Bi(HSeO3)(SeO3) (space group Cc), Sn on Bi's site
functional: r2SCAN+rVV10 with HSE06 band edges
luminescence band width at room temperature for capture of an electron by the defect with charge 0: 0.70 eV

HfS3 (space group P2_1/m, no. 11), P atom occupying a S lattice site, at (0.03, 0.25, 0.83) on a 2e lattice site
functional: r2SCAN+rVV10 with HSE06 band edges
PL band width W(300 K) for hole capture by the -1 state: 0.30 eV

MgSeO3 (space group Pnma, no. 62), Eu atom occupying a Mg lattice site
functional: r2SCAN with HSE06 band edges
remark: further charges may be stable
luminescence band width at room temperature for capture of an electron by the defect with charge +1: 0.54 eV

Y(CN2)F (space group P21/m), interstitial F
functional: r2SCAN with HSE06 band edges
remark: further charges may be stable
luminescence band width at room temperature for capture of an electron by the defect with charge 0: 0.81 eV

cubic BaSnO3 (space group Pm-3m), N on O's site
functional: r2SCAN with HSE06 band edges
PL band width W(300 K) for hole capture by the -1 state: 0.56 eV

Sr6TiO8 (space group Fm-3m, no. 225), Cl atom occupying an O lattice site, at (0.2, 0, 0) on a 24e lattice site
functional: r2SCAN with HSE06 band edges
remark: further charges may be stable
PL band width W(300 K) for hole capture by the 0 state: 0.71 eV

BiInS3 (space group P2_1/m, no. 11), Bi vacancy defect
functional: r2SCAN+rVV10 with HSE06 band edges
luminescence band width at room temperature for capture of an electron by the defect with charge +2: 0.42 eV

Li2HfF6 (space group P-31m, no. 162), F interstitial
functional: r2SCAN with HSE06 band edges
luminescence band width at room temperature for capture of an electron by the defect with charge 0: 0.99 eV

ScIn(BO3)2 (space group R-3, no. 148), B vacancy defect
functional: r2SCAN with HSE06 band edges
PL band width W(300 K) for hole capture by the -3 state: 0.59 eV

BaBPO5 (space group P3_221, no. 154), K atom occupying a Ba lattice site
functional: r2SCAN with HSE06 band edges
remark: further charges may be stable
luminescence band width at room temperature for capture of an electron by the defect with charge 0: 0.81 eV

Y3Ga5O12 (space group Ia-3d), Y vacancy
functional: r2SCAN with HSE06 band edges
remark: further charges may be stable
luminescence band width at room temperature for capture of an electron by the defect with charge -2: 0.68 eV

LiBaAs (space group P-6m2), interstitial Li
functional: r2SCAN+rVV10 with HSE06 band edges
remark: further charges may be stable
PL band width W(300 K) for hole capture by the 0 state: 0.28 eV

BaSi6N8 (space group Imm2), C on N's site, site 4d at 0 0.32 0.14
functional: r2SCAN with HSE06 band edges
luminescence band width at room temperature for capture of an electron by the defect with charge 0: 0.58 eV

Cd3BeTe4 (space group P-43m, no. 215), antisite Cd on the Te sublattice
functional: r2SCAN+rVV10 with HSE06 band edges
luminescence band width at room temperature for capture of an electron by the defect with charge +1: 0.43 eV

Ca3Ga2P4 (space group C2/c, no. 15), antisite Ga on the P sublattice, 8f site, fractional coordinates 0.11, 0.33, 0.48
functional: r2SCAN with HSE06 band edges
PL band width W(300 K) for hole capture by the -2 state: 0.29 eV

BiCdS2Br (space group C2/m, no. 12), Fe atom occupying a Cd lattice site, position 2a, x/a = 0, y/b = 0, z/c = 0
functional: r2SCAN with HSE06 band edges
luminescence band width at room temperature for capture of an electron by the defect with charge +1: 0.34 eV

dolomite-type MgSn(BO3)2, H interstitial
functional: r2SCAN with HSE06 band edges
PL band width W(300 K) for hole capture by the -1 state: 1.04 eV